Computed values

Zr₂Rh₃Cu (P-3m1, No. 164) by r2SCAN => theoretical Eg 0.00 eV
Pu₇O₁₂ (R-3, No. 148) by r2SCAN => N(EF) including spin-orbit coupling 1.09 per eV per atom
Gd₂IrO₅ (Immm, No. 71) by r2SCAN (remark: the magnetic order is undecided) => largest atomic magnetic moment 6.81 μ_B, spontaneous magnetization 0.00 T, Fermi-level spin polarization magnitude 0.00 %, energy of the lowest non-ferromagnetic order relative to the ferromagnetic state -4 meV per magnetic atom
Rb₃CdH₅ (I4/mcm, No. 140) by r²SCAN+SOC => spin splitting ΔEVB 0.00 meV, valence-band linear Rashba/Dresselhaus spin-splitting coefficient 0.00 eV Å, spin-splitting energy ΔE (CB) 0.00 meV, CB spin-splitting coefficient α 0.00 eV Å
LaCuSi (P-6m2, No. 187), in the unit cell of LaZnSi by r2SCAN => mean NN distance 2.715 angstrom, mean Cu-site bond distance (CN = 3) 2.430 angstrom
Y₆OsCl₁₀ (P-1, No. 2) by r²SCAN+rVV10 => average Bader volume of Y 15.8 Å^3, average Bader volume of Os 36.3 Å^3, average Bader volume of Cl 32.8 Å^3
CaCo(CO3)2 (R-3) by r²SCAN+U => electron mass m* in the basal (ab) plane 7.8 mₑ, c-axis electron effective mass 10 mₑ
Cs3SrSn2Br9 (P-3m1) by r²SCAN+rVV10 => electron effective mass m* 0.48 mₑ
CeAu2In (Fm-3m), (100) surface, ending in half a plane of Au over CeIn by r2SCAN => electron work function 4.19 eV
BN₂S₂OF₇ (P2₁/m, No. 11) by r²SCAN+rVV10 => electron effective mass mn* (density of states) 1.2 mₑ, effective density of states at the conduction band edge at room temperature 3.3e+19 cm⁻³, energy difference between the first and second conduction bands 0.38 eV, valence-band hole effective mass 18 mₑ, valence-band density-of-states effective mass 20 mₑ, effective density of states in the valence band at room temperature 2.3e+21 cm⁻³
FeCo2Te4 (C2/m) by PBEsol => formation energy from the elements -0.18 eV atom⁻¹
Np(IO₃)₄ (P4₂/n, No. 86) by r²SCAN+rVV10 (remark: without LO-TO splitting) => top zone-centre optical mode 829 cm⁻¹
TiNbB4 (P6/mmm) by r2SCAN => CIE L* 76, CIELAB a* 6, CIELAB yellow-blue coordinate b* 2, chroma in the CIE L*a*b* colour space 6
MgTiZn₄ (Pmmm, No. 47) by r2SCAN => DOS at the Fermi level 0.30 per eV per atom
a-Fe₆₇B₂₄Si₉ by r2SCAN (remark: a learned potential made the glass) => density 6.92 g/cc
NaGdTi₂O₆ (Pmn2₁, No. 31) by Boltzmann equation in r²SCAN+U => proportion of κ_lat due to intermode phonon tunnelling at room temperature (Boltzmann transport, r²SCAN+U) 26.36 %, mean relative phonon linewidth at room temperature (r2SCAN+U) 3.4 %
Hf₂Ta₃Ge₄ (P2₁/c, No. 14) by r2SCAN => worst-axis resistivity scaling figure of merit ρ0 × λ 24.7 ×10⁻¹⁶ Ω m²
V₂OS₃ (C2/m, No. 12) by r²SCAN+rVV10 => formation energy from the elements -1.38 eV atom⁻¹
TbH₃ (P-3c1, No. 165) by r2SCAN => reflectivity (450 nm) 30 %, reflectivity (550 nm) 26 %, reflectivity (633 nm) 25 %, reflectivity (650 nm) 25 %
Zr₂CoH₅ (P4/ncc, No. 130) by r²SCAN+SOC => cobalt orbital moment m_orb for S ∥ c 0.042 μ_B, mL(Zr) with spins along the a direction -0.001 μ_B, mL(Co) with spins along the a direction 0.049 μ_B
YPd₂Al₅ (Immm, No. 71) by r2SCAN => elastic stiffness constant C11 169 GPa, elastic stiffness constant C12 74.7 GPa, elastic stiffness constant C13 61.7 GPa, elastic stiffness constant C22 172 GPa, elastic stiffness constant C23 92.2 GPa, elastic stiffness constant C33 183 GPa
Ac₂Au₃Al₄Sn (P-4m2, No. 115) by r2SCAN => aluminum 3p occupation number per atom 2.2, band center ε_3p − EF of occupied Al states -3.29 eV, tin 5s occupation number per atom 1.2, band center ε_5s − EF of occupied Sn states -8.03 eV, tin 5p occupation number per atom 2.7, band center ε_5p − EF of occupied Sn states -3.70 eV
DyB₂C₂ (1 1 2) (P4/mbm, No. 127) by PBEsol => electron work function 2.72 eV
Ti₄Ge₂CO (P-3m1, No. 164) by r2SCAN => unscreened plasma frequency 3.87 eV, r.m.s. Fermi speed 3.94 ×10⁵ m/s, ρλ 15.0 ×10⁻¹⁶ Ω m², lowest Drude plasma frequency 2.75 eV, highest plasma frequency ωp in any direction 4.33 eV, figure of merit ρλ along the optimal transport axis 12.2 ×10⁻¹⁶ Ω m²